Simulation summary

| compound | symmetry | method | result |
|---|---|---|---|
| Ni7Co | Fm-3m | GGA-PBEsol | volume of the conventional unit cell 331.8 Å³; number of atoms in the cell 32; volume per atom 10.37 Å³ |
| CoIr2Nb | P4/mmm | DFT-LDA | volume of the conventional unit cell (4 atoms) 53.82 Å³ |
| GeS3 | P1 | r2SCAN+rVV10 | volume of the conventional unit cell (8 atoms) 206.2 Å³ |
| SnNaCsF6 | P3m1 | GGA-PBEsol | volume of the conventional unit cell (9 atoms) 158.0 Å³ |
| Ga5Te3S2 | I4/mmm | PET-OMAD-S (machine-learned potential) | volume of the conventional unit cell (20 atoms) 440.6 Å³; volume per atom 22.03 Å³ |
| FeCo2Ni | Cmmm | GGA-PBE | volume of the conventional unit cell 88.69 Å³; number of formula units Z 2; volume per atom 11.09 Å³ |
| RbLiRhF6 | P312 | SevenNet-0+D3(BJ) (machine-learned potential) | volume of the conventional unit cell 146.3 Å³; number of formula units Z 1 |
| In2CuAgTe3S | Cm | GGA-PBEsol | volume of the conventional unit cell 459.6 Å³; number of atoms in the cell 16 |
| SnThK2S4 | P2/m | r²SCAN | volume of the conventional unit cell 225.1 Å³; number of atoms in the cell 8 |
| Ta2LaO5N | Pc | r²SCAN | volume of the conventional unit cell 472.3 Å³; number of atoms in the cell 36; volume per atom 13.12 Å³ |
| monoclinic europium oxide hydroxide | - | r2SCAN+rVV10 | volume of the conventional unit cell 93.36 Å³; number of atoms in the cell 8 |
| WHf6Si | Pm-3 | r²SCAN | volume of the conventional unit cell (Z = 1) 158.8 Å³ |
| Cd6Sn2S4Te3Se | Fmm2 | GGA-PBEsol | volume of the conventional unit cell 1514 Å³; number of atoms in the cell 64 |
| Ge3Pb5O8 | Imm2 | GGA-PBEsol | volume of the conventional unit cell 568.1 Å³; number of atoms in the cell 32; volume per atom 17.75 Å³ |
| ReCl6 | P-31m | rev-vdW-DF2 | volume of the conventional unit cell (Z = 1) 165.7 Å³ |
| Th2HfZr3Se6S6 | Pm | r2SCAN+rVV10 | volume of the conventional unit cell 475.6 Å³; number of atoms in the cell 18 |